| Formula | Space group | Method | Remark | Result |
|---|---|---|---|---|
| PbRu₂S₆ | P3̄1m | r²SCAN+SOC | - | volume of the conventional unit cell (9 atoms) 169.3 Å³ |
| Ac₂C₄O₆ | C2/m | r²SCAN+rVV10 | - | volume of the conventional unit cell (24 atoms) 342.5 Å³; volume per atom 14.27 Å³ |
| Al₂Ni₂Si | P3̄m1 | r2SCAN | - | volume of the conventional unit cell 64.60 Å³; number of formula units Z 1 |
| PbSO3 | P21/m | SevenNet-l3i5 (machine-learned potential) | - | volume of the conventional unit cell (Z = 2) 155.7 Å³; volume per atom 15.57 Å³ |
| CsPaTe₂ | R3̄m | r²SCAN+rVV10 | - | volume of the conventional unit cell (hexagonal axes, 12 atoms) 468.7 Å³ |
| HfNi₂Sb₂Zn | I4̄2d | r2SCAN | - | volume of the conventional unit cell (Z = 4) 433.2 Å³ |
| orthorhombic LaO₃Sc | - | r²SCAN+rVV10 | - | volume of the conventional unit cell (Z = 4) 264.2 Å³ |
| B₄Ni₂V | Immm | r2SCAN | - | volume of the conventional unit cell (14 atoms) 110.2 Å³ |
| AgBa₂O₄Y | P4/mmm | r2SCAN | - | volume of the conventional unit cell 161.1 Å³; number of atoms in the cell 8 |
| Ba₂Hf₃O₈ | Cmmm | r²SCANh | - | volume of the conventional unit cell 369.7 Å³; number of atoms in the cell 26; volume per atom 14.22 Å³ |
| Hg₃S₄Te₂Zn₃ | Cm | optB88-vdW | - | volume of the conventional unit cell (24 atoms) 641.1 Å³ |
| AlF₆Na₃ | R3 | r2SCAN | - | volume of the conventional unit cell (hexagonal axes) 357.0 Å³; number of formula units Z 3 |
| Mo₂V₇W₂ | C2/m | r2SCAN | - | volume of the conventional unit cell (22 atoms) 311.3 Å³; volume per atom 14.15 Å³ |
| InTe | P-3m1 | r²SCAN+rVV10 | - | volume of the conventional unit cell (Z = 2) 142.9 Å³ |
| Co2Ni2GeSi | P4mm | LDA | doubtful | volume of the conventional unit cell (6 atoms) 66.35 Å³ |
| CdHgI₄ | P4̄m2 | vdW-DF-cx | - | volume of the conventional unit cell 240.0 Å³; number of atoms in the cell 6; volume per atom 40.00 Å³ |
| PdCu5Ga2 | Pbam | r2SCAN | - | volume of the conventional unit cell 201.6 Å³; number of atoms in the cell 16 |
| AlCu₂GaS₄ | I4̄ | PET-OMat-S (machine-learned potential) | - | volume of the conventional unit cell 302.5 Å³; number of atoms in the cell 16; volume per atom 18.91 Å³ |
| ScKTe2 | P-421m | PBEsol | - | volume of the conventional unit cell 257.7 Å³; number of formula units Z 2 |
| CaMn₆Sn₆ | P6/mmm | r2SCAN | - | volume of the conventional unit cell (Z = 1) 255.8 Å³ |
| C₂LuW | Fd3̄m | r2SCAN | - | volume of the conventional unit cell (Z = 16) 757.8 Å³ |
| cubic BaO₃Ti | - | LDA | - | volume of the conventional unit cell (5 atoms) 61.51 Å³ |
| Au₅PdSn₈ | I4̄ | r2SCAN | - | volume of the conventional unit cell (Z = 2) 644.0 Å³ |
| CaMgGe2P4 | I-4 | PET-MAD-S 1.6+D3(BJ) (machine-learned potential) | - | volume of the conventional unit cell (16 atoms) 359.8 Å³ |
| CuGa3Sb2Se2 | P-4m2 | r2SCAN | - | volume of the conventional unit cell (8 atoms) 202.6 Å³ |
| V5InB2 | Immm | MACE-MPA-0 (machine-learned potential) | - | volume of the conventional unit cell 207.1 Å³; number of formula units Z 2 |
| I₄S₂Sb₄SeTe | Pm | PBE+D4 | - | volume of the conventional unit cell (Z = 2) 749.7 Å³ |
| C₅GeSi₅Sn | P3m1 | TM | - | volume of the conventional unit cell 148.8 Å³; number of formula units Z 1 |
| NbReO6 | P21 | r²SCAN+rVV10 | - | volume of the conventional unit cell (Z = 2) 215.0 Å³ |
| AuC₂Hf₄Hg | P6̄m2 | PET-OMAD-S (machine-learned potential) | - | volume of the conventional unit cell (Z = 1) 131.3 Å³; volume per atom 16.42 Å³ |
| Ge₂Sb₂Se₅ | Cm | rev-vdW-DF2 | - | volume of the conventional unit cell (18 atoms) 489.9 Å³ |
| Hg₂STe | I4̄2d | r²SCAN50 | - | volume of the conventional unit cell 468.3 Å³; number of formula units Z 4 |